DFT results

Q: What does r2SCAN+rVV10 give for triclinic C₂₆H₂₄Cl₂FeN₈O₁₀S₂ (P1̄)?
A: The formation energy per atom is -0.09 eV/atom.

Q: What does r2SCAN+rVV10 give for monoclinic Ca₂Y₃Te₆ (C2/m)?
A: The formation energy per atom is -1.77 eV/atom.

Task: estimate the DFT (LDA) result for monoclinic Al₂Ga₂TeSe₂S (Pm).
Answer: formation energy per atom -0.64 eV/atom

Task: estimate the DFT-PBEsol result for hexagonal Mg₄PtPdGe₂ (P6̄m2).
Answer: formation energy per atom -0.52 eV/atom